Formula & Space group & Theory & Result \\
\hline
CdCl2-type nickelous chloride & - & r2SCAN+rVV10 & barrier to sliding 1.08 meV/Å²; barrier to sliding, at the harder gap if there are two 1.08 meV/Å² \\
AsTe2 & C2/m & r2SCAN+D4 & barrier to sliding 2.39 meV/Å²; barrier to sliding, at the harder gap if there are two 2.39 meV/Å² \\
PtTe & R-3m & rev-vdW-DF2 & barrier to sliding 13.51 meV/Å²; barrier to sliding, at the harder gap if there are two 13.51 meV/Å² \\
La2OBr2 & P-3m1 & r2SCAN+rVV10 & barrier to sliding 1.23 meV/Å²; barrier to sliding, at the harder gap if there are two 1.23 meV/Å² \\
V2BiTe3I & P3m1 & r2SCAN+D4 & barrier to sliding 1.12 meV/Å² \\
Mn9Co4O26 & P321 & r2SCAN+U+rVV10 & barrier to sliding 0.23 meV/Å²; barrier to sliding, at the harder gap if there are two 0.27 meV/Å² \\
ThGdTe6 & Amm2 & r2SCAN+rVV10 & barrier to sliding 4.11 meV/Å²; barrier to sliding, at the harder gap if there are two 4.11 meV/Å² \\
WSeS (tungsten sulfide selenide) & Pc & vdW-DF3-opt2 & barrier to sliding 1.82 meV/Å² \\
MnGeBr4 & C2/m & r2SCAN+rVV10 & barrier to sliding 1.01 meV/Å²; barrier to sliding, at the harder gap if there are two 1.01 meV/Å² \\